Simulation summary

* CaNiMoO(PO4)2 (space group Pnma): r²SCAN+U density of states effective mass for electrons 7.7 m_0, electron effective density of states (Nc) at 300 K 5.3e+20 per cm³, separation between the lowest conduction band and the next one of the same spin 0.00 eV, energy offset to the CBM of the other spin channel 1.10 eV, hole effective mass m_p* 3.1 m_0, density of states effective mass of holes 3.6 m_0
* Hf(CN2)2 (space group Pbcn, No. 60): r²SCAN density of states effective mass for electrons 1.3 m_0, electron effective density of states (Nc) at 300 K 3.6e+19 per cm³, ΔE to next CB 0.13 eV, hole effective mass m_p* 1.3 m_0, density of states effective mass of holes 1.7 m_0, effective density of states in the valence band at 300 K 5.7e+19 per cm³
* C20H14CdO10 (space group P-1, No. 2): r²SCAN+rVV10 density of states effective mass for electrons 9.5 m_0, electron effective density of states (Nc) at 300 K 7.3e+20 per cm³, ΔE to next CB 0.28 eV, hole effective mass m_p* 9.4 m_0, density of states effective mass of holes 9.1 m_0, effective density of states in the valence band at 300 K 6.9e+20 per cm³
* (NH3OH)3PO4 (space group R3c): r²SCAN+rVV10 density of states effective mass for electrons 1.8 m_0, electron effective density of states (Nc) at 300 K 6.1e+19 per cm³, ΔE to next CB 0.38 eV, hole effective mass m_p* 7.9 m_0, density of states effective mass of holes 10 m_0, effective density of states in the valence band at 300 K 8.5e+20 per cm³
* AcBiPa2O8 (space group Pmmm, No. 47): r²SCAN density of states effective mass for electrons 1.4 m_0, electron effective density of states (Nc) at 300 K 4.4e+19 per cm³, ΔE to next CB 0.29 eV, hole effective mass m_p* 0.89 m_0, density of states effective mass of holes 0.95 m_0, effective density of states in the valence band at 300 K 2.3e+19 per cm³
* Cu5SnO4(BO3)2 (space group P21/c, No. 14): r²SCAN density of states effective mass for electrons 1.2 m_0, electron effective density of states (Nc) at 300 K 3.3e+19 per cm³, separation between the lowest conduction band and the next one of the same spin 0.03 eV, energy offset to the CBM of the other spin channel 0.16 eV, hole effective mass m_p* 4.7 m_0, density of states effective mass of holes 3.5 m_0
* BaVO2(SeO3)F (space group Pbca, No. 61): r²SCAN density of states effective mass for electrons 29 m_0, electron effective density of states (Nc) at 300 K 4e+21 per cm³, ΔE to next CB 0.00 eV, hole effective mass m_p* 5.8 m_0, density of states effective mass of holes 5.8 m_0, effective density of states in the valence band at 300 K 3.5e+20 per cm³
* Ba3Ce2PuO9 (space group P-3m1, No. 164): r²SCAN density of states effective mass for electrons 39 m_0, electron effective density of states (Nc) at 300 K 6.1e+21 per cm³, separation between the lowest conduction band and the next one of the same spin 0.00 eV, energy offset to the CBM of the other spin channel 0.01 eV, density of states effective mass of holes 21 m_0, effective density of states in the valence band at 300 K 2.4e+21 per cm³
* Al(OH)2Br·2H2O (space group C2/c, No. 15): r²SCAN+rVV10 density of states effective mass for electrons 0.44 m_0, electron effective density of states (Nc) at 300 K 7.3e+18 per cm³, ΔE to next CB 2.31 eV, hole effective mass m_p* 15 m_0, density of states effective mass of holes 15 m_0, effective density of states in the valence band at 300 K 1.4e+21 per cm³
* C10H16O5 (space group P-1, No. 2): r²SCAN+rVV10 density of states effective mass for electrons 4.4 m_0, electron effective density of states (Nc) at 300 K 2.3e+20 per cm³, ΔE to next CB 0.10 eV, hole effective mass m_p* 8.7 m_0, density of states effective mass of holes 5.9 m_0, effective density of states in the valence band at 300 K 3.6e+20 per cm³
* Rb3Tl2PuO6 (space group C2/m, No. 12): r²SCAN density of states effective mass for electrons 6.5 m_0, electron effective density of states (Nc) at 300 K 4.1e+20 per cm³, separation between the lowest conduction band and the next one of the same spin 0.09 eV, energy offset to the CBM of the other spin channel 0.14 eV, hole effective mass m_p* 2.4 m_0, density of states effective mass of holes 3.8 m_0
* Mg6Ge2Si (space group Immm): r²SCAN density of states effective mass for electrons 0.58 m_0, electron effective density of states (Nc) at 300 K 1.1e+19 per cm³, ΔE to next CB 0.43 eV, hole effective mass m_p* 0.36 m_0, density of states effective mass of holes 1.8 m_0, effective density of states in the valence band at 300 K 6.1e+19 per cm³
* CsCrP2O2Se4S (space group C2, No. 5): r²SCAN+rVV10 density of states effective mass for electrons 2.8 m_0, electron effective density of states (Nc) at 300 K 1.2e+20 per cm³, separation between the lowest conduction band and the next one of the same spin 0.52 eV, hole effective mass m_p* 1.6 m_0, density of states effective mass of holes 4.7 m_0, effective density of states in the valence band at 300 K 2.6e+20 per cm³
* Fr2YAgCl6 (space group Fm-3m): r²SCAN+rVV10 density of states effective mass for electrons 0.42 m_0, electron effective density of states (Nc) at 300 K 6.8e+18 per cm³, ΔE to next CB 0.13 eV, hole effective mass m_p* 1.2 m_0, density of states effective mass of holes 9.3 m_0, effective density of states in the valence band at 300 K 7.1e+20 per cm³
* C10H4N2S2 (space group P-1, No. 2): r²SCAN+rVV10 density of states effective mass for electrons 3.1 m_0, electron effective density of states (Nc) at 300 K 1.4e+20 per cm³, ΔE to next CB 1.29 eV, hole effective mass m_p* 2.1 m_0, density of states effective mass of holes 2.6 m_0, effective density of states in the valence band at 300 K 1e+20 per cm³
* Cs2CaMgAs2 (space group P-4m2, No. 115): r²SCAN+rVV10 density of states effective mass for electrons 0.28 m_0, electron effective density of states (Nc) at 300 K 3.7e+18 per cm³, ΔE to next CB 0.50 eV, hole effective mass m_p* 2.5 m_0, density of states effective mass of holes 9.6 m_0, effective density of states in the valence band at 300 K 7.4e+20 per cm³
* Y3MnS6 (space group Cmc21, No. 36): r²SCAN density of states effective mass for electrons 7.1 m_0, electron effective density of states (Nc) at 300 K 4.7e+20 per cm³, separation between the lowest conduction band and the next one of the same spin 0.00 eV, hole effective mass m_p* 8.8 m_0, density of states effective mass of holes 9.1 m_0, effective density of states in the valence band at 300 K 6.9e+20 per cm³
* Bi3O5 (space group P-1, No. 2): r²SCAN density of states effective mass for electrons 3.4 m_0, electron effective density of states (Nc) at 300 K 1.6e+20 per cm³, ΔE to next CB 0.50 eV, hole effective mass m_p* 2.4 m_0, density of states effective mass of holes 3.9 m_0, effective density of states in the valence band at 300 K 1.9e+20 per cm³
* Ca2AlO3Br (space group P4/nmm, No. 129): r²SCAN+rVV10 density of states effective mass for electrons 1.2 m_0, electron effective density of states (Nc) at 300 K 3.4e+19 per cm³, ΔE to next CB 0.24 eV, hole effective mass m_p* 1.3 m_0, density of states effective mass of holes 2.9 m_0, effective density of states in the valence band at 300 K 1.2e+20 per cm³
* SmOF (space group Pnma, No. 62): r²SCAN density of states effective mass for electrons 2.1 m_0, electron effective density of states (Nc) at 300 K 7.8e+19 per cm³, ΔE to next CB 0.10 eV, hole effective mass m_p* 1.7 m_0, density of states effective mass of holes 2.7 m_0, effective density of states in the valence band at 300 K 1.1e+20 per cm³
* Li3Lu(BO3)2 (space group P21/c, No. 14): r²SCAN density of states effective mass for electrons 0.62 m_0, electron effective density of states (Nc) at 300 K 1.2e+19 per cm³, ΔE to next CB 0.99 eV, hole effective mass m_p* 2.8 m_0, density of states effective mass of holes 5.0 m_0, effective density of states in the valence band at 300 K 2.8e+20 per cm³
* AlMo4Se8 (space group F-43m, No. 216): r²SCAN density of states effective mass for electrons 6.6 m_0, electron effective density of states (Nc) at 300 K 4.3e+20 per cm³, separation between the lowest conduction band and the next one of the same spin 0.90 eV, energy offset to the CBM of the other spin channel 0.80 eV, hole effective mass m_p* 4.2 m_0, density of states effective mass of holes 4.0 m_0
* BaCaBiH (space group P4/nmm): r²SCAN+rVV10 density of states effective mass for electrons 0.98 m_0, electron effective density of states (Nc) at 300 K 2.4e+19 per cm³, ΔE to next CB 0.00 eV, hole effective mass m_p* 1.3 m_0, density of states effective mass of holes 4.3 m_0, effective density of states in the valence band at 300 K 2.3e+20 per cm³
* VSi2O6 (space group Pbca, No. 61): r²SCAN+U density of states effective mass for electrons 13 m_0, electron effective density of states (Nc) at 300 K 1.2e+21 per cm³, separation between the lowest conduction band and the next one of the same spin 0.00 eV, energy offset to the CBM of the other spin channel 0.82 eV, hole effective mass m_p* 18 m_0, density of states effective mass of holes 14 m_0
* MoO2 (space group R3m, No. 160): r²SCAN+U+rVV10 density of states effective mass for electrons 3.6 m_0, electron effective density of states (Nc) at 300 K 1.7e+20 per cm³, ΔE to next CB 3.12 eV, hole effective mass m_p* 0.56 m_0, density of states effective mass of holes 0.65 m_0, effective density of states in the valence band at 300 K 1.3e+19 per cm³
* Na2Ti9O19 (space group C2/m, No. 12): r²SCAN density of states effective mass for electrons 3.1 m_0, electron effective density of states (Nc) at 300 K 1.4e+20 per cm³, ΔE to next CB 0.05 eV, hole effective mass m_p* 7.2 m_0, density of states effective mass of holes 8.9 m_0, effective density of states in the valence band at 300 K 6.7e+20 per cm³
* Fr2OsCl6 (space group Fm-3m, No. 225): r²SCAN+rVV10 density of states effective mass for electrons 10 m_0, electron effective density of states (Nc) at 300 K 8.3e+20 per cm³, separation between the lowest conduction band and the next one of the same spin 0.00 eV, energy offset to the CBM of the other spin channel 1.57 eV, hole effective mass m_p* 13 m_0, density of states effective mass of holes 12 m_0
* Ag2Sc2SnS6 (space group C2/m): r²SCAN density of states effective mass for electrons 1.7 m_0, electron effective density of states (Nc) at 300 K 5.7e+19 per cm³, ΔE to next CB 1.06 eV, hole effective mass m_p* 0.80 m_0, density of states effective mass of holes 1.4 m_0, effective density of states in the valence band at 300 K 4.2e+19 per cm³
* SrSeF6 (space group R-3m): r²SCAN density of states effective mass for electrons 6.1 m_0, electron effective density of states (Nc) at 300 K 3.8e+20 per cm³, ΔE to next CB 0.00 eV, hole effective mass m_p* 1.6 m_0, density of states effective mass of holes 2.6 m_0, effective density of states in the valence band at 300 K 1.1e+20 per cm³
* Rb2TbHoO4 (space group P2/m, No. 10): r²SCAN density of states effective mass for electrons 0.76 m_0, electron effective density of states (Nc) at 300 K 1.7e+19 per cm³, ΔE to next CB 0.07 eV, hole effective mass m_p* 2.2 m_0, density of states effective mass of holes 6.6 m_0, effective density of states in the valence band at 300 K 4.3e+20 per cm³
* Bi2CuVO7 (space group P-1, No. 2): r²SCAN density of states effective mass for electrons 4.5 m_0, electron effective density of states (Nc) at 300 K 2.4e+20 per cm³, ΔE to next CB 1.29 eV, hole effective mass m_p* 2.4 m_0, density of states effective mass of holes 3.9 m_0, effective density of states in the valence band at 300 K 1.9e+20 per cm³
* Cs2Ce2CdS6 (space group C2/m, No. 12): r²SCAN+rVV10 density of states effective mass for electrons 24 m_0, electron effective density of states (Nc) at 300 K 3e+21 per cm³, ΔE to next CB 0.00 eV, hole effective mass m_p* 4.2 m_0, density of states effective mass of holes 9.3 m_0, effective density of states in the valence band at 300 K 7.1e+20 per cm³